Calculated properties

1. WSiC2 [P63mc]: MACE-MPA-0 (machine-learned potential) cell volume (8 atoms) 93.28 Å³, volume per atom 11.66 Å³